- orthorhombic Li₅AsSe₄Br₂ (space group #38): r2SCAN with independent particles and HSE06's gap polarization-dependent absorption edge shift 0.24 eV, IPA optical dielectric constant 4.84, theoretical maximum solar cell efficiency for a film 500 nm thick 12.3 %, linear absorption coefficient at a wavelength of 589 nm 0.00 per μm